Task: estimate the r²SCAN result for hexagonal Laves phase Fe2Nb.
Answer: conventional cell volume (Z = 4) 164.2 Å³ and volume per atom 13.68 Å³

Q: What does MACE-MPA-0 (machine-learned potential) give for monoclinic AgCHfNb (space group P2/m)?
A: The cell volume V is 128.4 Å³ and the number of formula units Z is 2.

Task: estimate the r²SCAN result for rhombohedral CaPY2 (space group R-3m).
Answer: cell volume V (hexagonal axes, 12 atoms) 384.1 Å³

Q: What does SevenNet-l3i5+D3(BJ) (machine-learned potential) give for A-type O3Y2?
A: The cell volume (Z = 1) is 68.20 Å³ and the volume per atom is 13.64 Å³.

Task: estimate the r²SCAN result for Sc2Ir (space group Fd-3m).
Answer: unit cell volume 1847 Å³, number of atoms in the cell 96 and volume per atom 19.24 Å³

Q: What does r²SCAN give for tetragonal Be4Co3S7 (space group I-4m2)?
A: The cell volume V is 443.0 Å³ and the number of formula units Z is 2.

Task: estimate the PET-OMAD-S (machine-learned potential) result for monoclinic Ga3NSb2 (space group Cm).
Answer: volume of the conventional unit cell 256.3 Å³ and number of formula units Z 2

Task: estimate the revPBE result for tetragonal Cl3PSc2 (space group P4/mmm).
Answer: conventional cell volume 141.8 Å³ and number of formula units Z 1

Task: estimate the r2SCAN+rVV10 result for hexagonal Pa3Sb5U (space group P6_3/mcm).
Answer: volume of the conventional unit cell 478.6 Å³ and number of formula units Z 2

Q: What does r²SCAN give for Ni5Al3 (space group R-3m)?
A: The conventional cell volume (hexagonal axes, 24 atoms) is 272.4 Å³ and the volume per atom is 11.35 Å³.

Q: What does LDA give for orthorhombic FeLi4N2 (space group Immm) (remark: doubtful: this method may have relaxed the cell to another structure than the given one)?
A: The conventional cell volume is 154.5 Å³ and the number of atoms in the cell is 14.

Task: estimate the PBE+D3(BJ) result for Bi5SbS6 (space group P3m1).
Answer: cell volume V 316.0 Å³ and number of atoms in the cell 12